Calculated properties

orthorhombic Ag2BaP4 (Fddd)
functional: r2SCAN+rVV10
volume: 22 A^3/atom

trigonal Zr2As2S (P-3m1)
functional: DFT-PBE
volume: 24 A^3/atom

tetragonal Co2LaAs2 (I4/mmm), u: 6.6, double counting: fixed, kelvin: 600
functional: PBEsol+DMFT at 600 K with U = 6.6 eV and a fixed double counting, paramagnetic
DMFT-calculated electronic gap of the paramagnet: 0.0 eV
mass enhancement m*/m from DFT+DMFT: 1.8
Sommerfeld coefficient γ per formula unit from DMFT: 42.7 mJ/(mol K²)
maximum single-axis long-lived local moment of the paramagnetic phase from DMFT: 0.5 μ_B
largest instantaneous local magnetic moment along one axis from DMFT: 1.44 μ_B

orthorhombic Ag2Mg4Li2Si3 (Immm)
functional: r2SCAN, for the best-conducting or the mean polarisation
remark: above a zero of ε1 at 0.36 eV that is too damped to count
lowest plasmon energy (best-conducting or mean polarization): 13.27 eV